Simulation summary

formula, symmetry, case, method, result, expt.
HgK2O2, I4/mmm, -, G0W0@r2SCAN (with r2SCAN's spin-orbit coupling added), minimum vertical band gap from one-shot GW with spin-orbit coupling 4.50 eV; computed difference between the direct and fundamental band gaps (G0W0+SOC) 0.34 eV, -
SnGe, F-43m, "(110) surface, 4.3 Å film, hydrogen-capped", PBEsol, surface formation energy with respect to the bulk and H2 molecules 0.397 J m⁻², -
Zn4RbAs3, P4/mmm, -, r2SCAN, formation enthalpy -0.39 eV atom⁻¹, -
tetragonal spinel trimanganese tetroxide, -, transition: Néel, r2SCAN fit to orders, Weiss temperature θ from a fit to spin-configuration energies -501 K, "Curie-Weiss temperature = -230 K (tetragonal spinel, from susceptibility at 80-340 K, magnetic susceptibility)"
pyrochlore V2Lu2O7, Fd-3m, "double counting: following, kelvin: 600", "PBEsol+DMFT at 600 K with no U on the anions, paramagnetic", PM-state E_gap (DMFT) 0.2 eV; largest screened local moment along one axis from paramagnetic DMFT 1.0 Bohr magnetons; largest DMFT instantaneous on-site magnetic moment (z component) 1.60 Bohr magnetons, -
B2NP, P3m1, at 1.5 GPa, revPBE, computed Eg^dir 0.871 eV, -
ScGeBiTe4, R3m, -, r2SCAN+rVV10, harmonic mean of the directional hole effective masses 0.340 mₑ, -
MoSb2O6, Fmm2, -, HSE06, computed minimum direct band gap 3.05 eV, -
MoAl, Cmmm, -, LDA, computed energy gap 0.00 eV, -
Sc3FeO6, Amm2, -, r2SCAN, formation enthalpy -3.23 eV atom⁻¹, -
NaCsSb2Se4, P2/c, -, r2SCAN+rVV10, density ρ 4.54 g/cm³; formation energy ΔEcp relative to the most competing phases 30 meV/atom; cohesion energy 3.06 eV atom⁻¹, -
AuLi5N2, P-3m1, -, r2SCAN, nuclear quadrupole resonance (NQR) frequency of lithium-7 0.307 MHz; quadrupole coupling constant CQ of ⁷Li 0.615 MHz, -
indium bismuthide (100) surface, P4/nmm, 7.3 Å film, SevenNet-l3i5 (machine-learned potential), γ_surf 0.34 J m⁻², -
ZnTe4Cl4, I-4, -, HSE06, computed minimum direct band gap 1.82 eV, -
bcc tantalum metal, -, +2% biaxial strain in the (001) plane, optB88-vdW, basal-plane resistivity scaling figure of merit (ρ0λ) 4.392 10⁻¹⁶ Ω m²; (ρλ)_c 3.971 10⁻¹⁶ Ω m²; strain energy 8.986 meV/atom; mean in-plane stress σ∥ (positive = tensile) 3.807 GPa, -
NpCa3N4, I4/mmm, -, r2SCAN, largest site-resolved magnetic moment 1.04 Bohr magnetons; magnetisation μ0M 0.00 T; energy change from FM to the most stable non-FM ordering -23 meV per magnetic atom, -
shcherbinaite (vanadia), -, "(010) surface, 11.7 Å film", LDA, CBM depth below vacuum 5.86 eV, V2O5 (Pmmn): surface electron affinity = 6.46 eV
YScN2, P3m1, -, PBE, C13 92.53 GPa; C33 170.8 GPa; C44 101.7 GPa, -
zincblende aluminium phosphide, F-43m, -, GLLB-SC, computed Eg^dir 4.740 eV, "smallest direct gap = 3.6 eV (298 K, at zone centre)"
PtK2Se2, Immm, -, vdW-DF-cx, formation enthalpy -0.91 eV atom⁻¹, -
Au4CaLi2, I4/mmm, -, PBE, magnetic moment 0.00 μB/atom, -
IrThC2, Amm2, -, r2SCAN, volume 14.8 A^3/atom, -
GaNi, P6/mmm, -, the RPA on formation and cohesion (on PBEsol's orbitals), compound formation energy from RPA total energies -0.40 eV atom⁻¹, "GaNi (B2, Pm-3m): formation enthalpy = -91 kJ/mol, or -0.47 eV/atom"
Sr3BC2H, P4/mmm, -, HSE06, volume 18.5 A^3/atom, -
K2NaB3F12, P213, -, r2SCAN+rVV10, wavenumber of the lowest optical phonon at the Γ point 11 1/cm; ω_max(Γ) with LO–TO splitting 1165 1/cm, -
NbMnAs, Pnma, transition: Néel, "PBE force theorem, mean field", mean-field T_N from force-theorem exchange parameters 728 K, -
FrTaCl6, R-3, -, HSEsol, computed minimum direct band gap 4.12 eV; computed electronic band gap Eg with SOC included 3.98 eV; density ρ 4.19 g/cm³; formation energy ΔEcp relative to the most competing phases 8 meV/atom, -
NaNbSi2O7·3H2O, P1, -, r2SCAN, magnetic moment 0.00 μB/atom, -
Hf2NSe, P63/mmc, -, "a learned potential, which relaxed it where DFT didn't", volume of the structure optimised with an ML potential alone 15.20 A^3/atom; formation energy from geometry optimization with a machine learning interatomic potential alone -1.514 eV atom⁻¹; energy above hull after MLIP-only relaxation 155 meV/atom, -
PtCdSn, P4/nmm, -, r2SCAN, volume 22.0 A^3/atom, -
TiWN, P3m1, -, r2SCAN, frequency of the lowest Γ-point optical mode (negative values denote imaginary frequencies) 164.2 1/cm, -
Ta2AlB6, R-3m, -, PBEsol, volume 8.8 A^3/atom, -